r²SCAN run on hexagonal Zr5Ge3 [P63/mcm] finished: directionally averaged linear thermal expansion coefficient α_L at 100 K = 5.1 10⁻⁶/K, directionally averaged linear thermal expansion coefficient α_L at 200 K = 7.2 10⁻⁶/K, directionally averaged linear thermal expansion coefficient α_L at 300 K = 7.8 10⁻⁶/K, directionally averaged linear thermal expansion coefficient α_L at 400 K = 8.0 10⁻⁶/K, directionally averaged linear thermal expansion coefficient α_L at 500 K = 8.2 10⁻⁶/K, directionally averaged linear thermal expansion coefficient α_L at 700 K = 8.3 10⁻⁶/K